Formula	Symmetry	Theory	Formation energy from the elements [eV/atom]
CsIrP	P4/nmm, tetragonal	r2SCAN+rVV10	-0.64
Sn2SbCl7	C2/c	r2SCAN+rVV10	-1.11